Task: estimate the r2SCAN result for Sn2Co2Sc in Pmmn.
Answer: unit-cell volume (10 atoms) 176.1 Å³